{"formula": "(010)-oriented MoRuNi surface", "sg": "P21/m, monoclinic", "case": "film thickness 6.3 Å", "xc": "r2SCAN+rVV10", "remark": "doubtful: it includes the strain energy of another functional's geometry", "surface energy [J/m2]": 3.0}
{"formula": "(30-31)-oriented Y3CuSiS7 surface", "sg": "P63, hexagonal", "xc": "DFT-r2SCAN", "surface energy [J/m2]": 0.8}
{"formula": "(10-13)-oriented ScRh3Al2 surface", "sg": "P-3m1, trigonal", "xc": "DFT-r2SCAN", "surface energy [J/m2]": 2.1}
{"formula": "(01-2)-oriented Cs6NaPb5Br18 surface", "sg": "P-1, triclinic", "xc": "r2SCAN+rVV10", "surface energy [J/m2]": 0.2}
{"formula": "Ca2NiTeO6", "sg": "P21/c", "case": "(10-1) surface", "xc": "r2SCAN+U", "surface energy [J/m2]": 1.4}
{"formula": "(10-11)-oriented 9R-BaRuO3 surface", "case": "outermost layer a half-occupied layer of BaO, subsurface Ba", "xc": "DFT-r2SCAN", "surface energy [J/m2]": 0.8}
{"formula": "(013)-oriented Sc3Ni2Zn9 surface", "sg": "Immm, orthorhombic", "case": "non-spin-polarized", "xc": "DFT-r2SCAN", "surface energy [J/m2]": 1.3}
{"formula": "(10-11)-oriented IrRh2In4 surface", "sg": "R-3m, rhombohedral", "case": "film thickness 3.8 Å", "xc": "DFT-HSE06", "remark": "doubtful: it includes the strain energy of another functional's geometry", "surface energy [J/m2]": 1.3}
{"formula": "(110)-oriented Fe2CoGe surface", "sg": "F-43m, cubic", "case": "outermost layer Fe2CoGe, subsurface Fe2CoGe", "xc": "DFT-r2SCAN", "surface energy [J/m2]": 1.9}
{"formula": "(111)-oriented ScAsS surface", "sg": "P4/nmm, tetragonal", "xc": "DFT-r2SCAN", "surface energy [J/m2]": 0.6}
{"formula": "(11-20)-oriented BaNiCu2 surface", "sg": "R3m, rhombohedral", "case": "film thickness 8.3 Å", "xc": "SevenNet-0 (machine-learned potential)", "surface energy [J/m2]": 0.8}
{"formula": "(102)-oriented BiCuOSe surface", "sg": "P4/nmm, tetragonal", "case": "outermost layer CuO, subsurface Se", "xc": "DFT-r2SCAN", "surface energy [J/m2]": 0.5}
{"formula": "(210)-oriented CsCl-type CdO surface", "expt.": "CdO (Fm-3m): mean surface energy = 0.5 J/m² (rough surface enthalpy from heat of dissolution of powder, heat of solution calorimetry)", "xc": "DFT-r2SCAN", "remark": "perhaps lowered by a distortion", "surface energy [J/m2]": 0.7}
{"formula": "(010)-oriented Ba7In3O2 surface", "sg": "Cmmm, orthorhombic", "xc": "DFT-r2SCAN", "surface energy [J/m2]": 0.4}
{"formula": "(017)-oriented Na3Cd4 surface", "sg": "Immm, orthorhombic", "xc": "r2SCAN+rVV10", "surface energy [J/m2]": 0.5}
{"formula": "(312)-oriented AgCu4I5 surface", "sg": "I-4, tetragonal", "xc": "DFT-r2SCAN", "surface energy [J/m2]": 0.1}
{"formula": "(110)-oriented Ag3SbO4 surface", "sg": "P4122, tetragonal", "xc": "DFT-r2SCAN", "surface energy [J/m2]": 0.7}
{"formula": "Cu2HfI6", "sg": "P-3", "case": "(11-22) surface", "xc": "r2SCAN+rVV10", "surface energy [J/m2]": 0.1}
{"formula": "CsEuAsSe3", "sg": "P21/c", "case": "(011) surface", "xc": "r2SCAN+rVV10", "surface energy [J/m2]": 0.4}
{"formula": "(11-20)-oriented Au5In2Sb2 surface", "sg": "P-3m1, trigonal", "case": "film thickness 6.1 Å", "xc": "HISS", "remark": "doubtful: it includes the strain energy of another functional's geometry", "surface energy [J/m2]": 0.6}
{"formula": "TiO2(B)", "sg": "C2/m, monoclinic", "case": "(110) surface plane", "expt.": "TiO2 (rutile, P42/mnm): mean surface energy = 2.2 J/m² (anhydrous surface)", "xc": "r2SCAN+rVV10", "surface energy [J/m2]": 0.9}
{"formula": "Mg7In5", "sg": "P4/mmm", "case": "(113) surface", "xc": "DFT-r2SCAN", "surface energy [J/m2]": 0.5}
{"formula": "Ba4Mn2TiSbO11", "sg": "I41md", "case": "(101) surface", "xc": "DFT-r2SCAN", "remark": "may be polar", "surface energy [J/m2]": 1.0}
{"formula": "(010)-oriented CsRbPdS2 surface", "sg": "Imm2, orthorhombic", "case": "film thickness 11.0 Å", "xc": "DFT-r2SCAN", "surface energy [J/m2]": 0.5}
{"formula": "(10-12)-oriented Al2IrO6 surface", "sg": "P-31c, trigonal", "xc": "DFT-r2SCAN", "surface energy [J/m2]": 1.3}
{"formula": "(001)-oriented FeSbS surface", "sg": "P21/c, monoclinic", "case": "outermost layer Sb, subsurface S", "xc": "DFT-r2SCAN", "surface energy [J/m2]": 1.1}
{"formula": "HfTiNb4O8N4", "sg": "P21", "case": "(311) surface", "xc": "DFT-r2SCAN", "surface energy [J/m2]": 1.4}
{"formula": "(001)-oriented Cu6ZnAl3 surface", "sg": "P21/m, monoclinic", "xc": "DFT-r2SCAN", "surface energy [J/m2]": 1.4}
{"formula": "(130)-oriented La2InO surface", "sg": "Cmcm, orthorhombic", "xc": "DFT-r2SCAN", "surface energy [J/m2]": 0.8}
{"formula": "(001)-oriented ZrBi surface", "sg": "P213, cubic", "case": "film thickness 8.6 Å", "xc": "DFT-r2SCAN", "surface energy [J/m2]": 0.9}
{"formula": "Ta9C2N7", "sg": "R-3m", "case": "(01-12) surface", "xc": "DFT-r2SCAN", "surface energy [J/m2]": 2.7}
{"formula": "(021)-oriented TaNb6Al surface", "sg": "Pmm2, orthorhombic", "xc": "DFT-r2SCAN", "surface energy [J/m2]": 2.5}